First-principles data

compound, space group, system, theory, remark, result
MoBr2Cl2, "C2/m, no. 12", -, r2SCAN+U+rVV10, -, θCW -8.8 K
SiSeS, "Cmmm, no. 65", -, r2SCAN+rVV10, without LO-TO splitting, top zone-centre optical mode 597 1/cm
BaHfSb2O8, "C2/m, no. 12", +0.75% (001) biaxial strain, DFT (LDA), -, average electron effective mass 0.45 m_e
Ni6Pt5Ge, "Immm, no. 71", -, DFT-r2SCAN, -, V/N 13.0 Å³ per atom